Computed values

CuInSiTe$_4$ (space group I$\bar{4}$) by derived from the RPA on the volume (on r2SCAN's orbitals) => density by the RPA 5.67 g/cm³